Calculated properties

## Ba(N3)F (space group P63/mmc)
hybrid DFT (HSE06) results
remark: without LO-TO splitting
maximum zone-center phonon frequency (no LO-TO splitting): 2281 cm-1

## BaTiAs2 (space group No. 194), +3.6% biaxial strain in (0001), no Poisson relaxation
HISS results
remark: without LO-TO splitting
maximum zone-center phonon frequency (no LO-TO splitting): 261 cm-1